DFT results

At the PET-MAD-S 1.6 (machine-learned potential) level, the (100) surface of Pt4ZnAl3 (space group I4/mmm) (10.0 Å film) shows an E_surf of 1.55 J m⁻².
At the PBEsol level, tetragonal B2IrLaRu (space group I-4m2) shows an average DOS within approximately ±0.4 eV of the Fermi level of 0.364 states/eV per atom.
At the r2SCAN level, tetragonal NbO4Ru (space group I41md) shows an ε1 at 633 nm of 11 and a dielectric loss factor ε″ at 633 nm wavelength of 4.8.
At the r2SCAN level, orthorhombic ordered Fe2Ga0.5Al2.5 (space group Pmmm) shows a relative change in cell parameter a (%) for a relative volume change of 1% of 0.21, an axial strain εb (%) at a volume strain of 1% of 0.62 and a percentage lattice strain Δc/c at 1% volume dilatation of 0.16.